r2SCAN run on BaSrYSbO6 (space group P222, orthorhombic) finished: formation energy per atom = -2.93 eV per atom
PBEsol run on BaPt2Sn2 (space group I4/mmm, tetragonal) finished: formation energy per atom = -0.71 eV per atom